We ran r²SCAN+rVV10 on K₃Pd₃As₂ in R-3m and found that its unscreened Drude plasma frequency ħω_p is 2.17 eV, its percentage of solar radiation absorbed by an opaque slab is 62 %, its fraction of daylight transmitted by a 10-nm-thick film is 74 %, its hyperbolic spectral bandwidth Δ(ħω) is 0.00 eV and its average interband contribution to Im(ε) in the 800–2500 nm range is 15.
When YPdAl₁₁ in C2/m is calculated with r²SCAN, the ε″ (interband, 3 eV) is 14 and the ε″ (interband, 5 eV) is 4.3.
We ran MACE-MPA-0 (machine-learned potential) on In₅P₄Sb in Imm2 ((100) biaxial strain, ε = -3.6%) and found that its softest optical mode frequency at q = 0 (negative if unstable) is 41.24 1/cm.
When Cl on O's site next to Zr on Ga's site in β-Ga2O3 in C2/m is calculated with HSE06 (remark: shallow levels aren't counted), the sole stable charge state q is 2 e.
We ran r²SCAN on NaNdO₂ in I4₁/amd (evaluated at temperature T = 600 K) and found that its κL,a is 2.9 W/mK, its b-direction phonon thermal conductivity kph is 2.9 W/mK and its lattice part of the thermal conductivity along c is 2.6 W/mK.
When MnFeAl₂ in P4/mmm is calculated with r²SCAN, the unscreened Drude plasma frequency ħω_p is 3.22 eV, the lowest plasmon energy is 17.70 eV, the percentage of solar radiation absorbed by an opaque slab is 45 %, the fraction of daylight transmitted by a 10-nm-thick film is 22 %, the hyperbolic spectral bandwidth Δ(ħω) is 0.00 eV and the average interband contribution to Im(ε) in the 800–2500 nm range is 34.
We ran r²SCAN with HSE06 band edges on N on O's site in TiSiO4 in F-43m and found that its FWHM at 300 K of the luminescence from hole capture by a centre of charge -1 is 0.77 eV.
We ran r²SCAN on Sc₆In₂C in Fm-3m and found that its reflectivity at 450 nm is 42 %, its reflectivity at 550 nm is 43 %, its reflectivity at 633 nm is 53 % and its reflectivity at 650 nm is 54 %.
When a N-for-Se substitution in Ag₂InAlSe₄ in I-4 (under the most favorable growth conditions for the defect) is calculated with r²SCAN+rVV10 with HSE06 band edges, the defect formation enthalpy with the Fermi energy at midgap is 2.89 eV.
We ran HSE06 on Ti₃ReNi₂ in P4/mmm and found that its softest optical mode frequency at q = 0 (negative if unstable) is 100.8 1/cm.
When HfTi₂Bi in P4/mmm is calculated with r²SCAN, the magnetic moment per atom is 0.0 μB/atom.
We ran r²SCAN on Pd2CuAu2 in C2/m and found that its average net Bader charge per Pd atom is -0.02 e, its average net Bader charge per Cu atom is 0.38 e and its average net Bader charge per Au atom is -0.17 e.
When LaPdAu11 in C2/m is calculated with r²SCAN, the modulus of rigidity (G) is 24.6 GPa, the tensile modulus is 69.4 GPa, the Poisson's ratio is 0.41, the ρ is 16.1 g/cm3, the bulk modulus (K) is 129 GPa and the universal anisotropy factor AU is 0.74.
We ran r²SCAN on Ca₃Au₂Sn₂ in C2/m and found that its unscreened Drude plasma frequency ħω_p is 3.36 eV, its smallest eigenvalue of the unscreened plasma frequency tensor is 2.20 eV, its lowest plasmon energy is 11.65 eV, its percentage of solar radiation absorbed by an opaque slab is 49 %, its fraction of daylight transmitted by a 10-nm-thick film is 24 % and its hyperbolic spectral bandwidth Δ(ħω) is 0.17 eV.
When KNaS₂O₇ in P-1 is calculated with r²SCAN, the mean K on-site force constant is 35 N/m, the mean Na on-site force constant is 55 N/m, the mean S on-site force constant is 1255 N/m and the mean O on-site force constant is 384 N/m.
We ran r²SCAN on Mg2AgAl3 in R-3m (remark: metallic, and in good metals electrons carry most of the heat) and found that its ratio of bulk modulus to shear modulus is 2.68, its longitudinal elastic wave velocity (vl) is 5.53 km s⁻¹, its transverse acoustic velocity is 2.76 km s⁻¹, its mean sound velocity vm is 3.10 km s⁻¹, its Debye temperature is 350 K and its theoretical minimum κL is 0.89 W/mK.
We ran r²SCAN+rVV10 shifted to the HSE06 gap on MgZnSe₂ in P-4m2 and found that its refractive index for 589 nm light polarised normal to the c axis is 2.39 and its c-axis refractive index at 589 nm is 2.38.
When p-type transport in C₁₀H₆CaN₄O₄ in I4₁/amd is calculated with r²SCAN + spin-orbit coupling (remark: The holes are so heavy that they may hop rather than move in bands, which the calculation assumes), the peak relaxation-time-normalized power factor at 300 K is 9.4 ×10¹⁰ W/(m K² s), the peak relaxation-time-normalized power factor at 600 K is 12 ×10¹⁰ W/(m K² s) and the peak relaxation-time-normalized power factor at 900 K is 11 ×10¹⁰ W/(m K² s).
When Cu₆GaGe in P-6m2 is calculated with r²SCAN, the 400–700 nm absorption cross section per volume of a sphere in water in the small-particle limit is 22 μm²/μm³ and the 700–1350 nm absorption cross section per volume of a sphere in water in the small-particle limit is 3.3 μm²/μm³.
We ran r²SCAN on Mn₂IrN in P-6m2 and found that its ρ is 11.6 g/cm3.
We ran r²SCAN+rVV10 on Fr₂NiPo₂ in Immm and found that its NN Ni–Po separation is 2.64 Å and its NN Fr–Po separation is 3.93 Å.
When an interstitial H atom in W₂O₃(PO₄)₂ in Pnma is calculated with r²SCAN with HSE06 band edges (remark: further charges may be stable), the zero-phonon line for hole capture in charge state 0 is 3.08 eV, the lattice reorganization energy λ (h⁺ capture, initial q = 0) is 0.64 eV, the mean energy of the phonons coupled to hole capture by a centre of charge 0 is 111 meV, the lower-bound estimate of the Huang–Rhys parameter S for hole trapping in charge state 0 is 5.8, the classical barrier ΔEb for non-radiative hole capture in the 0 charge state is 2.33 eV and the peak emission energy Eem for hole capture at charge 0 (if radiative) is 2.44 eV.
When MgNbH₄ in P4/mmm is calculated with r²SCAN, the ρ is 4.16 g/cm3, the E_hull (compound itself excluded from the hull) is 65 meV atom⁻¹, the crystal binding energy relative to isolated atoms is 3.15 eV atom⁻¹ and the N(EF) is 0.11 per eV per atom.
When a native N interstitial in MgCN₂ in P6₃/mmc is calculated with r²SCAN with HSE06 band edges, the zero-phonon line for electron capture in charge state 0 is 2.51 eV, the reorganization energy for electron capture by the q = 0 defect is 1.36 eV, the average phonon energy ⟨ħω⟩ for electron trapping at a defect of charge 0 is 108 meV, the lower bound on the HR factor for electron capture at charge 0 is 12.5, the configuration-coordinate crossing-point barrier for electron capture by the 0 charge state is 0.24 eV and the luminescence peak if a centre of charge 0 captures an electron radiatively is 1.15 eV.
We ran HSEsol on Cu₃TaTe₂Se₂ in Cmm2 and found that its formation energy is -0.5 eV atom⁻¹.
We ran r²SCAN+rVV10 on α-Ti₃AlC₂ (0001) on cubic BAs (110) (remark: this method failed a lab check: work of separation) and found that its work of separation (WoS) is 3.63 J m⁻².
We ran HSE06 on RbRu(SO₄)₂ in C2/m and found that its max. abs. magnetic moment per Ru atom (within atomic spheres) is 0.65 μ_B.
We ran r²SCAN on Pd3PtGe in C2/m and found that its electric field gradient Vzz at Ge is -8.80 ×10²¹ V/m², its EFG asymmetry parameter η at the Ge site is 0.29, its Ge quadrupolar coupling constant CQ (absolute value) is 41.7 MHz and its highest ν_NQR(Ge) is 6.90 MHz.
We ran r²SCAN+U on KCr₃(SO₄)₂(OH)₆ in R-3m and found that its 3p-projected electron count per S site in the occupied bands is 1.2, its DOS-weighted average of E − E_VBM over occupied S 3p states is -7.76 eV, its 2p-projected electron count per O site in the occupied bands is 5.0 and its DOS-weighted average of E − E_VBM over occupied O 2p states is -4.25 eV.
We ran PET-MAD-S 1.6 (machine-learned potential) on Ti₄Ta₄CrMo in P-1 ((001) biaxial strain, ε = -3.6%) (remark: without LO-TO splitting) and found that its top zone-centre optical mode is 271 1/cm.
When an Ir-for-Si substitution in glassy Si–N–O (36.4 at.% Si, 18.2 at.% N and 45.5 at.% O) is calculated with HSE06 (remark: this method failed its lab check in oxides; a learned potential made the glass; HSE06 spreads holes too much in silica), the standard deviation of the (+1/0) charge transition level above the VBM across sites is 0.44 eV, the standard deviation of the (0/-1) charge transition level above the VBM across sites is 0.37 eV and the standard deviation of the (-1/-2) charge transition level above the VBM across sites is 0.59 eV.
We ran r²SCAN on Ba₇Ir₁₂B₁₂ in R-3m and found that its L* value is 71, its CIELAB red-green coordinate a* is 0.00, its b* is 1 and its metric chroma C*ab is 1.